DFT results

According to r2SCAN+U, MgThNpO6 (P-31c) has a volume of 14 Å^3/atom.
At the r2SCAN+rVV10 level, a film of niobium(100) on magnesium oxide (100) (remark: this method failed a lab check: work of separation) shows a work of separation W$_{sep}$ of 1.12 J/m^2.